When MgNiF5 (space group P21/c, No. 14) is calculated with r2SCAN+U, the shear modulus of elasticity is 44.2 GPa, the Young modulus is 110 GPa, the Poisson ratio (ν) is 0.25, the volumetric mass density is 3.76 g/cm³, the K is 68.4 GPa and the elastic anisotropy index Aᵁ is 1.1.

We ran r2SCAN meta-GGA on stannite-type Cu2CdSnTe4 (remark: doubtful: the k-mesh, or the interpolation on it, may be too coarse) and found that its lattice constant a is 6.284 Å and its unit-cell edge length c is 12.28 Å. As measured, it has a = 6.196 Å (tetragonal).

When the point defect V_{Ca} in BaCaMgAsP (space group Cmc21, No. 36) (growth conditions giving the lowest defect formation energy) is calculated with r2SCAN+rVV10 with HSE06 band edges, the defect formation energy at mid-gap is 1.67 eV.

When MgAgAs (space group Pnma) is calculated with r2SCAN meta-GGA, the Ag 4d projected DOS at the Fermi level (states/eV per Ag atom) is 0.002, the As 4s projected DOS at the Fermi level (states/eV per As atom) is 0.001 and the As 4p projected DOS at the Fermi level (states/eV per As atom) is 0.016.

When Y6B (space group R-3, No. 148) is calculated with r2SCAN meta-GGA, the atomic volume is 31.0 Å³ per atom.

When the point defect Sb_{Ta} in melt-quenched amorphous O71.43Ta28.57 (mean value for the sites sampled) is calculated with HSE06 hybrid DFT (remark: this method missed its lab check; a learned potential made the glass), the vertical trap level above the valence band edge for q = +1 → 0 is 2.40 eV, the vertical (Franck–Condon) +1 → 0 transition level below the CBM is 2.50 eV, the vertical trap level above the valence band edge for q = -1 → 0 is 1.72 eV, the vertical (Franck–Condon) -1 → 0 transition level below the CBM is 3.16 eV, the vertical trap level above the valence band edge for q = -1 → -2 is 4.04 eV and the vertical (Franck–Condon) -1 → -2 transition level below the CBM is 0.85 eV.

We ran r2SCAN+rVV10 on Mg2InBi (space group P21/m, No. 11) and found that its EFG Vzz (In) is 10.7 ×10²¹ V/m², its electric field gradient asymmetry η at the indium nucleus is 0.16, its unsigned quadrupole coupling constant (QCC) of In is 199 MHz, its highest NQR transition frequency for In is 33.1 MHz, its EFG Vzz (Bi) is 41.8 ×10²¹ V/m² and its electric field gradient asymmetry η at the bismuth nucleus is 0.06.

We ran r2SCAN+rVV10 with HSE06 band edges on the point defect Li_{Cd} in HgCd3Cl8 (space group R-3m, No. 166) (remark: further charges may be stable) and found that its (-1/0) charge transition level above the VBM is 1.22 eV and its (-1/0) charge transition level below the CBM is 2.56 eV.

When ScMgAu4 (space group C2/m, No. 12) is calculated with r2SCAN meta-GGA, the NN Mg–Au separation is 2.84 Å, the dNN(Au–Au) is 2.85 Å and the NN Sc–Au separation is 2.87 Å.

We ran r2SCAN+SOC on ZnCd2Al2S6 (space group P1, No. 1) (remark: doubtful: it includes the strain energy of another functional's geometry) and found that its formation energy per atom is -1.04 eV atom⁻¹.

We ran r2SCAN+U on AgNiPdO4 (space group Imma, No. 74) and found that its ⟨q_Bader⟩(Ag) is 0.83 e, its ⟨q_Bader⟩(Ni) is 1.40 e, its ⟨q_Bader⟩(Pd) is 1.45 e and its ⟨q_Bader⟩(O) is -0.92 e.

We ran r2SCAN+U on Bi2NiGaO6 (space group R3, No. 146) and found that its unsigned quadrupole coupling constant (QCC) of Ga is 10.3 MHz and its highest NQR transition frequency for Ga is 5.13 MHz.

When n-type conduction in Ba2Ca2BiPO (space group I4mm, No. 107) is calculated with HSE06 + SOC, the Seebeck coefficient at 300 K and a carrier concentration of 1e+18 cm⁻³ is -323 μV K⁻¹, the Seebeck coefficient at 300 K and a carrier concentration of 1e+19 cm⁻³ is -147 μV K⁻¹ and the Seebeck coefficient at 300 K and a carrier concentration of 1e+20 cm⁻³ is -48 μV K⁻¹.

When MgZr2Al (space group P4/mmm, No. 123) is calculated with r2SCAN meta-GGA, the formation energy per atom is -0.22 eV atom⁻¹.

When Sn2Si5GeC2 (space group Cm) is calculated with DFT (PBEsol) (remark: doubtful: the cell and its end members may not have kept one structure), the enthalpy of mixing ΔH_mix from the Cm end members SnSi3C and SnGe3C is -35.55 meV atom⁻¹.

When KPbCr2F9 (space group Pnma, No. 62) is calculated with r2SCAN+U, the molecular-field ordering temperature is 57 K, the Curie-Weiss temperature θCW is -56 K and the magnon bandwidth is 9.9 meV.

We ran r2SCAN+rVV10 on Os-189 Moessbauer spectrometry of CdOsBr6 (space group C2/m, No. 12) and found that its isomer shift δ at the Os site referred to the iridium-189 source is 1.05 mm/s.

When SrFeAlO4 (space group I-4, No. 82) is calculated with r2SCAN+U, the formation energy per atom is -2.68 eV atom⁻¹.

When hexagonal GaN (11-20) grown on NaNO3 (10-11) is calculated with r2SCAN+rVV10, the ideal work of separation (W_sep) is 0.561 J/m², the shortest film–substrate distance is 2.04 Å and the interfacial dipole is 1.18 eV.

We ran r2SCAN meta-GGA on ZrPd2Au (space group Pmmn, No. 59) and found that its L* is 76, its CIELAB a* is 0.00, its yellowness (b*) is -1 and its metric chroma C*ab is 1.

When MoO3 (space group Cmcm, No. 63) is calculated with r2SCAN meta-GGA, the EFG Vzz (Mo) is -9.77 ×10²¹ V/m², the electric field gradient asymmetry η at the molybdenum nucleus is 0.71, the unsigned quadrupole coupling constant (QCC) of Mo is 5.20 MHz and the highest NQR transition frequency for Mo is 1.44 MHz.

We ran r2SCAN+rVV10 on Cs4KCuO2S (space group P4/mmm) and found that its me* (∥ ab) is 0.93 m0 and its electron effective mass me* along the c direction is 0.49 m0.

We ran r2SCAN+rVV10 on Cs3PmU2S6 (space group C2/m, No. 12) (remark: 4f levels left out) and found that its calculated Eg^SOC is 0.00 eV.

When the V_{O}-Ga_{Mg} complex in MgO is calculated with r2SCAN meta-GGA, the E_bind for (Ga_{Mg}-V_{O})^+3 from Ga_{Mg}^+1 + V_{O}^+2 (positive if bound) is -0.74 eV, the E_bind for (Ga_{Mg}-V_{O})^+2 from Ga_{Mg}^+1 + V_{O}^+1 (positive if bound) is -0.26 eV, the E_bind for (Ga_{Mg}-V_{O})^+1 from Ga_{Mg}^+1 + V_{O}^0 (positive if bound) is 0.90 eV, the E_bind for (Ga_{Mg}-V_{O})^0 from Ga_{Mg}^0 + V_{O}^0 (positive if bound) is 1.31 eV and the E_bind for (Ga_{Mg}-V_{O})^-1 from Ga_{Mg}^-1 + V_{O}^0 (positive if bound) is 0.87 eV.

When Ru-99 Moessbauer spectrometry of TaRu4Ga3 (space group I4/mmm, No. 139) is calculated with r2SCAN meta-GGA, the Ru Mössbauer shift δ (w.r.t. Ru metal) is -0.48 mm/s, the Mössbauer quadrupole coupling of ruthenium is -0.05 mm/s, the EFG Vzz (Ru) is -0.65 ×10²¹ V/m² and the electric field gradient asymmetry η at the ruthenium nucleus is 0.40.

When CsSc5S8 (space group C2/m, No. 12) is calculated with r2SCAN meta-GGA, the E_above_hull is 2 meV atom⁻¹, the cohesive energy Ec is 5.35 eV atom⁻¹ and the volumetric mass density is 3.15 g/cm³.

When YAu2(SO4)4 (space group C2/m, No. 12) is calculated with r2SCAN and HSE06, the high-frequency dielectric constant is 3.04, the ionic contribution to the dielectric constant is 4.64, the n is 1.74, the double refraction is 0.299, the normal-incidence reflectance below the band gap is 0.073 and the αel is 30.8 Å³ per formula unit.

When ZrSb2 (space group I4/mcm) is calculated with r2SCAN meta-GGA, the real part of the dielectric function at 633 nm is 16 and the imaginary dielectric function ε2(633 nm) is 22.

When Na2La2PaSe6 (space group C2/m, No. 12) is calculated with r2SCAN+rVV10, the unsigned quadrupole coupling constant (QCC) of La is 28.1 MHz and the highest NQR transition frequency for La is 6.01 MHz.

We ran PBEsol+D3 on a (010) slab of Ag2CdGeSeTe3 (space group Cm, No. 8) (13.3 Å thick layer) and found that its surface ionisation energy is 4.98 eV.

We ran HISS on Mg4GeSe5 (space group I4/m, No. 87) and found that its atomic volume is 20.8 Å³ per atom.

When DyCu(TeO3)2Cl (space group P21/c) is calculated with r2SCAN meta-GGA, the hole band mass in a direction inclined at 24° to [100] is 28 m0, the hole effective mass along the b axis is 39 m0 and the hole effective mass along [101] is 42 m0.